Simulation summary

Task: estimate the r2SCAN with HSE06 band edges result for N on P's site in Cu4SiP8 (space group I41/a) (site 16f at 0.09 0.14 0.37, in the growth that favours it most).
Answer: formation energy with Fermi level in mid gap 2.44 eV

Task: estimate the r2SCAN with HSE06 band edges result for Sn on Bi's site in rhombohedral AgBiSe2 (space group R-3m) (in the growth that favours it most) (remark: further charges may be stable).
Answer: formation energy with Fermi level in mid gap 0.39 eV

Task: estimate the r2SCAN with HSE06 band edges result for F on O's site in BaHI3O9 (space group P21/c) (site 4e at 0.34 0.7 0.74, in equilibrium with the phases into which the crystal would decompose).
Answer: formation energy with Fermi level in mid gap 1.01 eV

Task: estimate the r2SCAN with HSE06 band edges result for As on Se's site in LiTbSe2 (space group R-3m) (in the growth that favours it most).
Answer: formation energy with Fermi level in mid gap 1.04 eV

Q: What does r2SCAN with HSE06 band edges give for lithium on the zinc site (Li_Zn) in ordered ZnSe0.875S0.125 (space group F-43m, #216) (Wyck. 16e, frac. coords 0.62 0.62 0.62, defect's lowest-energy growth limit)?
A: The formation energy with Fermi level in mid gap is -0.12 eV.

Q: What does r2SCAN with HSE06 band edges give for a lithium interstitial defect (Li_i) in alpha-cristobalite germania (in the growth regime where the defect forms most readily) (remark: further charges may be stable)?
A: The formation energy with Fermi level in mid gap is -0.75 eV.

Task: estimate the r2SCAN with HSE06 band edges result for the selenium self-interstitial (Se_i) in lanthanum oxyselenide (space group P-3m1, #164) (in the growth regime where the defect forms most readily).
Answer: formation energy with Fermi level in mid gap 3.10 eV

Task: estimate the r2SCAN with HSE06 band edges result for interstitial Sr in delta′-SrSiO3 (space group P21/c) (in the growth that favours it most) (remark: further charges may be stable).
Answer: formation energy with Fermi level in mid gap 3.57 eV

Task: estimate the r2SCAN with HSE06 band edges result for silicon on the vanadium site (Si_V) in sulvanite Cu3VS4 (in the growth regime where the defect forms most readily).
Answer: formation energy with Fermi level in mid gap 1.27 eV

Task: estimate the r2SCAN with HSE06 band edges result for carbon on the phosphorus site (C_P) in BaAu2P4 (barium gold phosphide) (space group Fddd, #70) (in the growth regime where the defect forms most readily).
Answer: formation energy with Fermi level in mid gap 2.08 eV

Q: What does r2SCAN with HSE06 band edges give for Ge on As's site in Ba3As2P4O16 (space group C2/c) (in the growth that favours it most)?
A: The formation energy with Fermi level in mid gap is 1.32 eV.

Q: What does r2SCAN+rVV10 with HSE06 band edges give for selenium on the iodine site (Se_I) in alpha-beryllium iodide (Δμ from equilibrium with the host's decomposition products)?
A: The formation energy with Fermi level in mid gap is 1.41 eV.

Q: What does r2SCAN with HSE06 band edges give for nitrogen on the selenium site (N_Se) in Na2PtSe2 (sodium platinum selenide) (space group Cmc21, #36) (4a site (0, 0.05, 0.26), most favorable growth conditions for the defect)?
A: The formation energy with Fermi level in mid gap is 3.31 eV.

Task: estimate the r2SCAN with HSE06 band edges result for the magnesium vacancy (V_Mg) in ordered Mg0.5Zn0.5O (space group Pmc21, #26) (in the growth regime where the defect forms most readily).
Answer: formation energy with Fermi level in mid gap 3.62 eV

Task: estimate the r2SCAN with HSE06 band edges result for silicon on the gallium site (Si_Ga) in gallium niobate (space group C2/m, #12) (in the growth regime where the defect forms most readily) (remark: further charges may be stable).
Answer: formation energy with Fermi level in mid gap -0.46 eV

Task: estimate the r2SCAN+rVV10 with HSE06 band edges result for a hydrogen interstitial defect (H_i) in AgZn2InTe4 (silver zinc indium telluride) (space group I-42m, #121) (in the growth regime where the defect forms most readily).
Answer: formation energy with Fermi level in mid gap 1.93 eV

Task: estimate the r2SCAN with HSE06 band edges result for Al on Mg's site in Sr3Mg2Cu2As4 (space group P-3m1) (in the growth that favours it most).
Answer: formation energy with Fermi level in mid gap 0.55 eV

Q: What does r2SCAN with HSE06 band edges give for iron on the aluminum site (Fe_Al) in AgCd2AlS4 (silver cadmium aluminum sulfide) (space group I-42m, #121) (in the growth regime where the defect forms most readily)?
A: The formation energy with Fermi level in mid gap is 0.38 eV.

Q: What does r2SCAN with HSE06 band edges give for fluorine on the oxygen site (F_O) in BZO (space group R-3c, #167) (in the growth regime where the defect forms most readily) (remark: further charges may be stable)?
A: The formation energy with Fermi level in mid gap is -1.34 eV.

Task: estimate the r2SCAN with HSE06 band edges result for silicon on the nitrogen site (Si_N) in molybdenum dinitride (space group P63/mmc, #194) (Δμ from equilibrium with the host's decomposition products).
Answer: formation energy with Fermi level in mid gap 6.39 eV

Task: estimate the r2SCAN with HSE06 band edges result for magnesium on the lanthanum site (Mg_La) in La3GaO6 (lanthanum gallium oxide) (space group Cmc21, #36) (8b site (0.19, 0.39, 0.04), under growth conditions most favorable to the defect) (remark: further charges may be stable).
Answer: formation energy with Fermi level in mid gap 0.92 eV

Q: What does r2SCAN with HSE06 band edges give for O on N's site in PtN2 (space group Pa-3) (in equilibrium with the phases into which the crystal would decompose)?
A: The formation energy with Fermi level in mid gap is 1.07 eV.

Task: estimate the r2SCAN with HSE06 band edges result for chlorine on the oxygen site (Cl_O) in Ge1 O5 Sr3 (space group P4/ncc, #130) (growth environment most conducive to this defect, lattice site 4c (0.25, 0.25, 0.21)).
Answer: formation energy with Fermi level in mid gap -0.18 eV

Q: What does r2SCAN+rVV10 with HSE06 band edges give for the molybdenum vacancy (V_Mo) in molybdenum ditelluride (space group P-6m2, #187) (Wyckoff position 2g (0, 0, 0.25), chemical potential limit giving the lowest defect formation energy) (remark: further charges may be stable)?
A: The formation energy with Fermi level in mid gap is 2.62 eV.